Simulation summary

Task: estimate the r²SCAN+rVV10 result for AgBr6NaSn [P312, no. 149].
Answer: electric field gradient (EFG) Vzz at sodium nuclei -0.134 ×10²¹ V/m², asymmetry parameter of the electric field gradient at Na 0.00, absolute value of the nuclear quadrupole coupling constant of sodium 0.338 MHz, position of the highest-frequency peak in the sodium NQR spectrum 0.169 MHz, electric field gradient (EFG) Vzz at silver nuclei 1.43 ×10²¹ V/m² and asymmetry parameter of the electric field gradient at Ag 0.00